Simulation summary

[vdW-DF2] HfAu5Al4 [No. 123]: unit cell volume = 190.0 Å³, number of atoms in the cell = 10
[PBE0] orthorhombic Ca2Ge: unit cell volume = 337.4 Å³, number of formula units Z = 4
[GGA-PBE] RuIr2TaO8 [No. 35]: unit cell volume (Z = 2) = 268.8 Å³, volume per atom = 11.20 Å³
[GGA-PBEsol] In4Ga3P5As2 [No. 160]: cell volume V (hexagonal axes) = 1002 Å³, number of atoms in the cell = 42
[rev-vdW-DF2] TiCrCl6 [No. 5]: cell volume (16 atoms) = 369.5 Å³, volume per atom = 23.09 Å³
[GGA-PBEsol] HgPb2Sn2Te5 [No. 44]: conventional cell volume (20 atoms) = 621.9 Å³
[r²SCAN] RuCu2H6 [Fm-3m]: unit cell volume (36 atoms) = 245.5 Å³, volume per atom = 6.820 Å³
[r²SCAN] TaMo8 [No. 139]: volume of the conventional unit cell (Z = 2) = 286.6 Å³